tetragonal ZrS2 (zirconium sulfide) (P42/nmc, #137)
functional: PET-MAD-S 1.6+D3(BJ) (machine-learned potential)
unit cell volume (6 atoms): 124.8 Å³

cubic SnS2O6 (Pa-3, #205)
functional: GGA-PBEsol
unit cell volume: 511.2 Å³
number of formula units Z: 4

tetragonal LaIrAsO (P4/nmm, #129)
functional: r2SCAN+rVV10
unit cell volume (8 atoms): 143.1 Å³
volume per atom: 17.89 Å³

cubic Zn4P6N12S (I-43m, #217)
functional: HSE
unit cell volume (46 atoms): 547.2 Å³

cubic CaIn2 intermetallic (Fd-3m, #227)
functional: GGA-PBEsol
unit cell volume (Z = 8): 630.4 Å³
volume per atom: 26.27 Å³

cubic AgBa2ReO6 (silver barium rhenium oxide) (Fm-3m, #225)
functional: vdW-DF3-opt2
unit cell volume: 602.3 Å³
number of atoms in the cell: 40

NbNi2Pd (P21/m)
functional: r²SCAN
unit cell volume (24 atoms): 317.5 Å³

triclinic CdTlF6 (cadmium thallium fluoride) (P-1, #2)
functional: r2SCAN+D3(BJ)
unit cell volume: 123.4 Å³
number of atoms in the cell: 8